DFT results

SevenNet-l3i5 (machine-learned potential) run on MgHe2TiF6 (Fm-3m, cubic) finished: unit-cell volume = 469.7 Å³, number of formula units Z = 4
PBE run on Sb (elemental antimony) (R-3, rhombohedral) finished: unit cell volume (hexagonal axes) = 751.3 Å³, number of atoms in the cell = 24, volume per atom = 31.30 Å³
PBEsol run on PbGe2C (R3m, rhombohedral) finished: conventional cell volume (hexagonal axes) = 247.6 Å³, number of atoms in the cell = 12
PBEsol run on Pt2PdFe9 (P4/mmm, tetragonal) finished: cell volume (Z = 1) = 148.5 Å³
PBEsol run on Ta2WTi (P4/mmm, tetragonal) finished: cell volume V = 67.22 Å³, number of formula units Z = 1, volume per atom = 16.81 Å³
MACE-MPA-0 (machine-learned potential) run on SiGeO4 (P2_1/c, monoclinic) finished: volume of the unit cell = 106.4 Å³, number of atoms in the cell = 12, volume per atom = 8.866 Å³
r²SCAN run on Ta5NbC6 (C2/m, monoclinic) finished: unit-cell volume (Z = 2) = 267.1 Å³, volume per atom = 11.13 Å³
r²SCAN+U run on Mg6FeO8 (Fm-3m, cubic) finished: unit cell volume = 582.0 Å³, number of atoms in the cell = 60
GAM run on Mg5Sn2 (C2/m, monoclinic) finished: conventional cell volume = 320.4 Å³, number of atoms in the cell = 14
HSE06 run on La2Co4SbAs3 (Amm2, orthorhombic) (remark: doubtful: the cell isn't fully relaxed) finished: volume of the conventional unit cell (20 atoms) = 389.9 Å³
r²SCAN run on Mo7Au (P4/mmm) finished: volume of the unit cell (8 atoms) = 127.0 Å³
r²SCAN+rVV10 run on TlYbI3 (Cmcm) finished: volume of the unit cell = 769.2 Å³, number of atoms in the cell = 20
r²SCAN run on Pt3Ag2Au (P-3m1, trigonal) finished: unit cell volume (6 atoms) = 96.72 Å³
Stillinger-Weber (force field) run on Zn2Hg2S2TeSe (Pm) finished: cell volume = 202.6 Å³, number of formula units Z = 1
PBEsol run on SrSiV2O8 (P-3) finished: volume of the conventional unit cell (Z = 1) = 159.6 Å³, volume per atom = 13.30 Å³
PBEsol run on ScCoRhSn (Pmmm, orthorhombic) finished: cell volume V = 61.64 Å³, number of atoms in the cell = 4
r²SCAN+U run on Cs4FeRuO6 (Amm2) finished: cell volume V = 557.3 Å³, number of atoms in the cell = 24
r²SCAN+D3(BJ) run on Cu2SnGeS6 (R3, rhombohedral) finished: cell volume (hexagonal axes) = 586.6 Å³, number of formula units Z = 3
LDA run on B4 zinc monoxide finished: cell volume V = 45.14 Å³, number of atoms in the cell = 4
r²SCAN run on Fr3Bi (Fm-3m, cubic) finished: cell volume = 883.4 Å³, number of formula units Z = 4
r²SCAN run on YPt3Ga2 (P6/mmm, hexagonal) finished: conventional cell volume = 105.3 Å³, number of formula units Z = 1
PBEsol run on In3PAs2 (Imm2, orthorhombic) finished: cell volume = 327.2 Å³, number of formula units Z = 2
EAM (force field) run on Co5Ni2 (C2/m) finished: cell volume V (Z = 2) = 164.7 Å³
PBEsol run on Cu2NiAl3 (P4/mmm) finished: volume of the unit cell (6 atoms) = 74.71 Å³